DFT results

| formula | symmetry | functional | Curie temperature excluding 4f moments [K] | mean-field ordering temperature excluding 4f moments [K] | θCW without 4f moments [K] | magnon bandwidth W [meV] |
|---|---|---|---|---|---|---|
| tetragonal Tb2Ti3Si4 | P4_12_12 | r2SCAN | 108 | 134 | 134 | 64 |